Calculated properties

Be2GeSiN4 [I-4] by r2SCAN → electron density of states mass 0.65 m_e, effective density of conduction states at 300 K 1.3e+19 per cm³, distance to the next conduction band 0.00 eV, hole mass 0.93 m_e, hole density of states mass 2.7 m_e, effective density of valence states at 300 K 1.1e+20 per cm³
K1 La1 S1 Se2 Sr1 [Cmcm, #63] by PET-OMAD-S (machine-learned potential) → lowest optical phonon at the zone centre (negative if imaginary) 30.34 cm⁻¹
hexagonal Mn3Ge [P63/mmc], -1.5% uniaxial strain along [0001] by OFR2 → net moment 2.36 μB per atom [experiment: unstrained Mn3Ge (D0_22, I4/mmm): saturation moment per atom = 0.23 μB (298 K, composition Mn3.4Ge)]
Bi1 O3 Sr1 [P21/c, #14] by r2SCAN → electron density of states mass 0.44 m_e, effective density of conduction states at 300 K 7.4e+18 per cm³, distance to the next conduction band 0.02 eV, hole mass 1.0 m_e, hole density of states mass 3.8 m_e, effective density of valence states at 300 K 1.9e+20 per cm³
Cu2CdGeTeSe3 [Cm], at 300 K by r2SCAN+rVV10 → cubic forces at classical thermal displacements percent of harmonic 22, four phonon percent of heat carrying phonons scattering 16, tunnelling percent of conductivity 3
Hf1 Ni1 P1 Zr1 [P21/m, #11] by r2SCAN → states at Fermi level with spin-orbit coupling 0.46 per eV per atom, cohesive energy with spin-orbit coupling 5.97 eV/atom
Al1 V1 Zr2 [P4/mmm, #123] by r2SCAN → absorption of a small sphere in water (400 to 700 nm) 9.7 μm²/μm³, absorption of a small sphere in water (700 to 1350 nm) 4.2 μm²/μm³
glassy Si0.69B0.31O1.041N0.536 by r2SCAN (remark: a learned potential made the glass) → static dielectric constant 4.553
4H-SiC/a-Be0.9Si0.1O1.1 interface by r2SCAN with hybrid band edges (remark: a learned potential made the glass) → hole barrier 3.059 eV
Ga1 In1 O4 Zn1 [P2/m, #10], (V_O + V_O) complex, compositionally ordered alloy by HSE06 (remark: v_O–v_O(+4) may not be converged) → binding energy (positive if they attract) (v_O(+2) + v_O(+2) → v_O–v_O(+4)) -0.51 eV
YNiAuZn [R3m], on the lattice of YNiCuZn by r2SCAN → lowest optical phonon at the zone centre (negative if imaginary) 101.4 cm⁻¹
Mg3Ga6Al [Immm] by r2SCAN → colour CIELAB (L*) 91, colour CIELAB (a*) 0.00, colour CIELAB (b*) -2, colour CIELAB (C*) 2
Bi1 Pd1 Ti1 W7 [P4/nmm, #129] by Meep, on r2SCAN → wire-grid extinction ratio at 365 nm 37.4 dB, wire-grid transmittance at 365 nm 64 %
Co1 P2 U1 [P4/nmm, #129] by r2SCAN → band centre from the Fermi level (filled shells, P 3p) -4.11 eV
CuZrF6 [P-1], at 300 K by r2SCAN → frequency below which heat is carried (50%) 56 cm-1, frequency below which heat is carried (90%) 217 cm-1
AgAu6Ge [P4/mmm] by r2SCAN → electrons per atom (filled shells, Ag 4d) 9.9, band centre from the Fermi level (filled shells, Ag 4d) -4.55 eV, electrons per atom (filled shells, Au 5d) 9.7, band centre from the Fermi level (filled shells, Au 5d) -4.36 eV, electrons per atom (filled shells, Ge 4s) 1.8, band centre from the Fermi level (filled shells, Ge 4s) -7.94 eV